DFT results

formula, space group, functional, result
SrAgIn2, R-3m, r2SCAN meta-GGA, field gradient Vzz (Sr) -0.23 ×10²¹ V/m²; field gradient's asymmetry (Sr) 0.00; quadrupole coupling size (Sr) 1.70 MHz; highest NQR line (Sr) 0.283 MHz; field gradient Vzz (Ag) 7.18 ×10²¹ V/m²; field gradient's asymmetry (Ag) 0.00
Y12Co6Sn, Im-3, r2SCAN meta-GGA, field gradient Vzz (Sn) 0.00 ×10²¹ V/m²
K2CdI2Br2, Ama2, r2SCAN+rVV10, field gradient Vzz (Cd) 1.03 ×10²¹ V/m²; field gradient's asymmetry (Cd) 0.72; field gradient Vzz (I) 31.8 ×10²¹ V/m²; field gradient's asymmetry (I) 0.18; quadrupole coupling size (I) 529 MHz; highest NQR line (I) 158 MHz
KCa3RhO6, R-3c, r2SCAN meta-GGA, field gradient Vzz (K) -7.05 ×10²¹ V/m²; field gradient's asymmetry (K) 0.00; quadrupole coupling size (K) 10.3 MHz; highest NQR line (K) 5.14 MHz; field gradient Vzz (Ca) -4.18 ×10²¹ V/m²; field gradient's asymmetry (Ca) 0.67
CaCu2Si, P6_3/mmc, r2SCAN meta-GGA, field gradient Vzz (Ca) -2.04 ×10²¹ V/m²; field gradient's asymmetry (Ca) 0.00; quadrupole coupling size (Ca) 2.02 MHz; highest NQR line (Ca) 0.432 MHz; field gradient Vzz (Cu) 5.32 ×10²¹ V/m²; field gradient's asymmetry (Cu) 0.00
Ti3TaRh, C2/m, r2SCAN meta-GGA, field gradient Vzz (Ta) 18.7 ×10²¹ V/m²; field gradient's asymmetry (Ta) 0.20; quadrupole coupling size (Ta) 1431 MHz; highest NQR line (Ta) 305 MHz; field gradient Vzz (Rh) -3.53 ×10²¹ V/m²; field gradient's asymmetry (Rh) 0.97
1T-platinum disulphide, -, r2SCAN+rVV10, field gradient Vzz (S) -5.92 ×10²¹ V/m²; field gradient's asymmetry (S) 0.00; quadrupole coupling size (S) 9.93 MHz; highest NQR line (S) 4.96 MHz
Ag2HgGeTe4, I-4, r2SCAN+rVV10, field gradient Vzz (Ge) 0.30 ×10²¹ V/m²; field gradient's asymmetry (Ge) 0.00; quadrupole coupling size (Ge) 1.43 MHz; highest NQR line (Ge) 0.238 MHz; field gradient Vzz (Te) 44.6 ×10²¹ V/m²; field gradient's asymmetry (Te) 0.49
Mn3CAs, Cmcm, r2SCAN meta-GGA, field gradient Vzz (C) -1.16 ×10²¹ V/m²; field gradient's asymmetry (C) 0.78; field gradient Vzz (As) -2.28 ×10²¹ V/m²; field gradient's asymmetry (As) 0.48; quadrupole coupling size (As) 17.1 MHz; highest NQR line (As) 8.89 MHz
KYCdBr6, P-31c, r2SCAN+rVV10, field gradient Vzz (Cd) -0.37 ×10²¹ V/m²; field gradient's asymmetry (Cd) 0.00; field gradient Vzz (Br) -12.3 ×10²¹ V/m²; field gradient's asymmetry (Br) 0.58; quadrupole coupling size (Br) 92.1 MHz; highest NQR line (Br) 48.6 MHz
Ba3CaCuSi6O17, Ama2, r2SCAN+U, field gradient Vzz (Ca) -0.47 ×10²¹ V/m²; field gradient's asymmetry (Ca) 0.16; quadrupole coupling size (Ca) 0.466 MHz; highest NQR line (Ca) 0.100 MHz; field gradient Vzz (Cu) -8.01 ×10²¹ V/m²; field gradient's asymmetry (Cu) 0.00
ordered K2.5Na0.5OCl, Amm2, r2SCAN+rVV10, field gradient Vzz (Na) -5.15 ×10²¹ V/m²; field gradient's asymmetry (Na) 0.07; quadrupole coupling size (Na) 13.0 MHz; highest NQR line (Na) 6.48 MHz; field gradient Vzz (O) 1.49 ×10²¹ V/m²; field gradient's asymmetry (O) 0.10
YZrAl4, F-43m, r2SCAN meta-GGA, field gradient Vzz (Y) 0.00 ×10²¹ V/m²; field gradient Vzz (Zr) 0.00 ×10²¹ V/m²; field gradient Vzz (Al) 0.89 ×10²¹ V/m²; field gradient's asymmetry (Al) 0.00; quadrupole coupling size (Al) 3.14 MHz; highest NQR line (Al) 0.943 MHz
Na2BaSr2Sn2, R-3m, r2SCAN meta-GGA, field gradient Vzz (Na) 1.61 ×10²¹ V/m²; field gradient's asymmetry (Na) 0.00; quadrupole coupling size (Na) 4.05 MHz; highest NQR line (Na) 2.03 MHz; field gradient Vzz (Ba) 2.69 ×10²¹ V/m²; field gradient's asymmetry (Ba) 0.00
BiScSe3, R3m, r2SCAN+rVV10, field gradient Vzz (Sc) 1.11 ×10²¹ V/m²; field gradient's asymmetry (Sc) 0.00; quadrupole coupling size (Sc) 5.91 MHz; highest NQR line (Sc) 1.27 MHz; field gradient Vzz (Bi) 0.178 ×10²¹ V/m²; field gradient's asymmetry (Bi) 0.00
BaPtAu3, P6_3/mmc, r2SCAN meta-GGA, field gradient Vzz (Ba) -6.88 ×10²¹ V/m²; field gradient's asymmetry (Ba) 0.00; quadrupole coupling size (Ba) 39.2 MHz; highest NQR line (Ba) 19.6 MHz
ordered SrSe0.25S0.75, P4/mmm, r2SCAN+rVV10, field gradient Vzz (Se) 1.25 ×10²¹ V/m²; field gradient's asymmetry (Se) 0.00
VRhIr6, P4/mmm, r2SCAN meta-GGA, field gradient Vzz (V) -0.92 ×10²¹ V/m²; field gradient's asymmetry (V) 0.00; quadrupole coupling size (V) 1.16 MHz; highest NQR line (V) 0.249 MHz; field gradient Vzz (Rh) 0.63 ×10²¹ V/m²; field gradient's asymmetry (Rh) 0.00
Pb2UF8, I4/mmm, r2SCAN+U, field gradient Vzz (Pb) 3.12 ×10²¹ V/m²; field gradient's asymmetry (Pb) 0.13; field gradient Vzz (F) -3.48 ×10²¹ V/m²; field gradient's asymmetry (F) 0.71
Ni5PdTe8, F-43m, r2SCAN meta-GGA, field gradient Vzz (Pd) 0.00 ×10²¹ V/m²
K2Th2SnTe6, C2/m, r2SCAN+rVV10, field gradient Vzz (K) -0.64 ×10²¹ V/m²; field gradient's asymmetry (K) 0.32; quadrupole coupling size (K) 0.939 MHz; highest NQR line (K) 0.477 MHz; field gradient Vzz (Th) 4.64 ×10²¹ V/m²; field gradient's asymmetry (Th) 0.13
ordered Ba0.5Sr1.5Si, Pmc2_1, r2SCAN meta-GGA, field gradient Vzz (Ba) 6.30 ×10²¹ V/m²; field gradient's asymmetry (Ba) 0.34; quadrupole coupling size (Ba) 36.0 MHz; highest NQR line (Ba) 18.3 MHz
Li4CuCo5O12, C2, r2SCAN+U, field gradient Vzz (Cu) -0.97 ×10²¹ V/m²; field gradient's asymmetry (Cu) 0.91; quadrupole coupling size (Cu) 5.18 MHz; highest NQR line (Cu) 2.93 MHz
ScCoZn2, Cmcm, r2SCAN meta-GGA, field gradient Vzz (Sc) 2.82 ×10²¹ V/m²; field gradient's asymmetry (Sc) 0.38; quadrupole coupling size (Sc) 15.0 MHz; highest NQR line (Sc) 3.17 MHz; field gradient Vzz (Co) -3.41 ×10²¹ V/m²; field gradient's asymmetry (Co) 0.26
Au6GaGe2, C2/m, r2SCAN meta-GGA, field gradient Vzz (Ga) -4.57 ×10²¹ V/m²; field gradient's asymmetry (Ga) 0.11; quadrupole coupling size (Ga) 18.9 MHz; highest NQR line (Ga) 9.47 MHz; field gradient Vzz (Ge) -1.19 ×10²¹ V/m²
La2LuS3, P-3m1, r2SCAN meta-GGA, field gradient Vzz (La) -3.41 ×10²¹ V/m²; field gradient's asymmetry (La) 0.00; quadrupole coupling size (La) 17.0 MHz; highest NQR line (La) 3.64 MHz; field gradient Vzz (Lu) 2.15 ×10²¹ V/m²; field gradient's asymmetry (Lu) 0.00
YSc2Ag4Si4, Immm, r2SCAN meta-GGA, field gradient Vzz (Ag) -3.00 ×10²¹ V/m²; field gradient's asymmetry (Ag) 0.18
Ti2NbN3, Immm, r2SCAN meta-GGA, field gradient Vzz (Ti) 0.74 ×10²¹ V/m²; field gradient's asymmetry (Ti) 0.34; quadrupole coupling size (Ti) 4.44 MHz; highest NQR line (Ti) 0.942 MHz; field gradient Vzz (Nb) -3.50 ×10²¹ V/m²; field gradient's asymmetry (Nb) 0.29
ordered Hf0.5Ti0.5As, P-3m1, r2SCAN meta-GGA, field gradient Vzz (Hf) -7.56 ×10²¹ V/m²; field gradient's asymmetry (Hf) 0.00; quadrupole coupling size (Hf) 616 MHz; highest NQR line (Hf) 132 MHz; field gradient Vzz (Ti) -1.76 ×10²¹ V/m²; field gradient's asymmetry (Ti) 0.00
TaPd2Te3, P2_1/m, r2SCAN+rVV10, field gradient Vzz (Ta) 6.87 ×10²¹ V/m²; field gradient's asymmetry (Ta) 0.76; quadrupole coupling size (Ta) 527 MHz; highest NQR line (Ta) 106 MHz
SrPtAgGa2, P4/nmm, r2SCAN meta-GGA, field gradient Vzz (Sr) 3.04 ×10²¹ V/m²; field gradient's asymmetry (Sr) 0.00; quadrupole coupling size (Sr) 22.4 MHz; highest NQR line (Sr) 3.74 MHz; field gradient Vzz (Ag) 4.32 ×10²¹ V/m²; field gradient's asymmetry (Ag) 0.00
FeNi5Al4, P4/mmm, r2SCAN meta-GGA, field gradient Vzz (Fe) -1.04 ×10²¹ V/m²; field gradient's asymmetry (Fe) 0.00